Computed values

rhombohedral In7P4As3 (#160) (43% unlike-species pairs, R3m ordering) was studied in HSE, where its E_f equals -0.34 eV atom⁻¹.

trigonal NaTlB2F8 (#147) was studied in r²SCAN, where its zz component of the B electric-field-gradient tensor in its principal axis system equals 0.036 ×10²¹ V/m², its quadrupole asymmetry parameter for boron equals 0.00, its abs(CQ) for B equals 0.036 MHz and its highest NQR transition frequency for B equals 0.018 MHz.